Calculations on CoPd11Si6 in Amm2 (double counting: fixed, bands: pbesol, kelvin: 600) with PBEsol+DMFT at 600 K with a fixed double counting yield a DMFT magnetic-ion character of the band-edge states (lesser of the two edge values, 0 if there is no gap or a broad band defines it) of 0.00 %.